When Cu2NiMn3O8 (R-3m) is calculated with r²SCAN+U, the shear modulus is 57.8 GPa, the Young's modulus is 156 GPa, the Poisson ratio is 0.35, the density is 5.58 g/cm³, the hydrostatic bulk modulus is 172 GPa and the universal anisotropy index is 0.48.

When the magnesium palladium antimonide Mg5Pd5Sb (Pmm2) is calculated with r²SCAN+rVV10, the shear modulus is 29 GPa and the Young's modulus is 79 GPa.

When the nickel palladium platinum silicide Ni2PdPtSi2 (P4mm) is calculated with r2SCAN, the shear modulus is 77.2 GPa, the Young's modulus is 207 GPa, the Poisson ratio is 0.34, the density is 10.4 g/cm³, the hydrostatic bulk modulus is 215 GPa and the universal anisotropy index is 0.48.

When AgCuRhMg3Y3 (P-6) is calculated with r2SCAN, the shear modulus is 20.6 GPa, the Young's modulus is 55.9 GPa, the Poisson ratio is 0.36, the density is 5.18 g/cm³, the hydrostatic bulk modulus is 64.9 GPa and the universal anisotropy index is 0.87.